1. AlB2-type chromium diboride (CrB2) (P6/mmm): PBEsol+DMFT electronic specific heat coefficient 17.940 mJ/(mol K²); vs observed: Sommerfeld coefficient 13.59 mJ/(mol K²)
2. PbVO2H (P4/mmm), on the lattice of BaVO2H: PBEsol+DMFT electronic specific heat coefficient 31.770 mJ/(mol K²)
3. monoclinic PtTiSe3Te (Cm): PBEsol+DMFT electronic specific heat coefficient 2.142 mJ/(mol K²)
4. cubic Co6Hf2B (Fm-3m), under biaxial strain of +1.5% in the (001) plane, other dimensions fixed: PBEsol+DMFT electronic specific heat coefficient 34.965 mJ/(mol K²)
5. (110) cubic RuTi3 surface (Fm-3m), t_film = 6.6 Å: PBEsol+DMFT electronic specific heat coefficient 24.328 mJ/(mol K²)
6. VNb2Pt (P42/mmc): PBEsol+DMFT electronic specific heat coefficient 23.448 mJ/(mol K²)
7. Ti4SiC2Sb (P-6m2): PBEsol+DMFT electronic specific heat coefficient 10.320 mJ/(mol K²)
8. monoclinic InRhO4 (P21/c): PBEsol+DMFT electronic specific heat coefficient 15.912 mJ/(mol K²)